At the r2SCAN+rVV10 level, cubic Rb₂Te shows a highest value of the Brillouin figure n⁷p²/(ρv) of 44.2 10⁻⁹ m² s/kg, a pressure derivative of the average refractive index (dn/dP) of 13.66 10⁻³ per GPa, a max. stress optical coefficient (SOC) of 10.8 per TPa and a max. AOFM for longitudinal acoustic waves of 3.93 10⁻¹⁵ s³/kg.
At the r2SCAN+rVV10 level, monoclinic ordered Na₀.₅Li₁.₅ZnI₄ [#11] shows a highest value of the Brillouin figure n⁷p²/(ρv) of 462.5 10⁻⁹ m² s/kg, a pressure derivative of the average refractive index (dn/dP) of 44.20 10⁻³ per GPa, a max. stress optical coefficient (SOC) of 11 per TPa and a max. AOFM for longitudinal acoustic waves of 52.61 10⁻¹⁵ s³/kg.